Computed values

According to r2SCAN+D3(BJ), F3PS [Pmn21, #31] (at 8 GPa) has a reciprocal of the direction-averaged inverse hole effective mass of 1.349 m0.